Calculated properties

spinel CdIn2O4 in Fd-3m, at 12 GPa by HSE06 → calculated minimum direct energy gap 2.932 eV
CaC12 in P6/mmm, sheet, 3 layers by r2SCAN+D3(BJ) → mean nearest-neighbour distance 1.525 Å, thickness d from the bottommost to the topmost atom 19.90 Å, mean layer spacing 7.677 Å
La6FeGa2 in P-62m by r²SCAN → bare plasma frequency ω_pl 1.59 eV, rms band velocity at the Fermi level 2.04 ×10⁵ m/s, ρλ 43.6 ×10⁻¹⁶ Ω m², minimum plasma frequency 1.45 eV, largest principal plasma frequency 1.84 eV, ρλ along the most favorable axis 36.8 ×10⁻¹⁶ Ω m²
Cs2GeS4 in C2/m by r2SCAN+rVV10 and r2SCAN → Fröhlich α (holes) 3.84, E_b (hole polaron) 79 meV, average ħω_LO 19 meV